DFT results

| Compound | Symmetry | Functional | Result |
|---|---|---|---|
| Mg2Ga2(CN2)5 | P-1 | r2SCANh | cell volume V 233.9 Å³; number of formula units Z 1 |
| titanium orthosilicate (TiSiO₄) | P6₃mc, #186 | PBEsol+U | cell volume V 252.3 Å³; number of atoms in the cell 12 |